Within PBEsol, pyrochlore cadmium pyroantimonate is found to have a lowest optical phonon at the zone centre (negative if imaginary) of 75.43 cm⁻¹ and a birefringence (extraordinary less ordinary index) of 0.000. Within r2SCAN, beta-PdZn [P4/mmm] is found to have a mean Bader basin volume (Pd) of 16.7 Å³ and a mean Bader basin volume (Zn) of 11.2 Å³. Ce3ZnN [P4/mmm] was studied in PBEsol, where its bulk modulus equals 75 GPa. Within r2SCAN+rVV10, monoclinic Cl2HfI2 [P2/c] is found to have a field gradient Vzz (Hf) of 3.16 ×10²¹ V/m², a field gradient's asymmetry (Hf) of 0.65, a quadrupole coupling size (Hf) of 257 MHz, a highest NQR line (Hf) of 52.6 MHz, a field gradient Vzz (I) of 18.3 ×10²¹ V/m² and a field gradient's asymmetry (I) of 0.51. monoclinic F6Ge2Sr [C2/m] was studied in r2SCAN+rVV10, where its elastic constant (C46) equals -14.5 GPa. triclinic Br5CdClRbY [P1] (ε_[001] = +2%, uniaxial) was studied in r2SCAN, where its longest distance from Y to its first shell of neighbours equals 2.813 Å and its mean transverse strain equals -0.442 %. Within r2SCAN, ZnGa2O4 [Imma] is found to have a rms displacement at 298 K (Zn, a) of 0.070 Å, a rms displacement at 298 K (Zn, b) of 0.072 Å, a rms displacement at 298 K (Zn, c) of 0.074 Å, a rms displacement at 298 K (Ga, a) of 0.064 Å, a rms displacement at 298 K (Ga, b) of 0.059 Å and a rms displacement at 298 K (Ga, c) of 0.060 Å. Within r2SCAN, hexagonal As2RhSc6 [P-62m] is found to have an absorption of a small sphere in water (400 to 700 nm) of 17 μm²/μm³ and an absorption of a small sphere in water (700 to 1350 nm) of 6.0 μm²/μm³.